Calculated properties

PET-OMAD-S (machine-learned potential) predicts that InPd3 (space group Pmm2) has a modulus of rigidity (Hill average) of 37.50 GPa, an E_Hill of 104.3 GPa, an isotropic Poisson ratio (VRH) of 0.392, a polycrystalline longitudinal sound velocity of 4.285 km s⁻¹, an aggregate shear-wave velocity V_S of 1.809 km s⁻¹ and an elastic Debye temperature θ_D of 243.1 K.